Simulation summary

With r2SCAN, we obtain for TaCrMn (Imma) (remark: With all its spins parallel, the crystal lies 7.5 meV per spin above this order in r2SCAN, which is far less than in the model. So its spins don't follow the model, and none of these values can be relied on) an average Cr spin magnetic moment within the atomic sphere of 1.01 μB and an average Mn spin magnetic moment within the atomic sphere of 2.16 μB.
Calculations on La5Co2Cu2 (Ima2) with r2SCAN yield an average Co spin magnetic moment within the atomic sphere of 0.40 μB.